Simulation summary

Within r2SCAN+rVV10, C5H6N10O in P-1 is found to have a formation energy per atom of 0.10 eV atom⁻¹.

ordered LiTa₀.₇₅Nb₀.₂₅O₃ in Im3̄m was studied in GGA-PBEsol, where its formation energy per atom equals -2.60 eV atom⁻¹.

Within r²SCAN, Pd₃BBi in Pm3̄m is found to have a formation energy per atom of -0.16 eV atom⁻¹.

Within r²SCAN, CuZnPdO₄ in Imma is found to have a formation energy per atom of -0.91 eV atom⁻¹.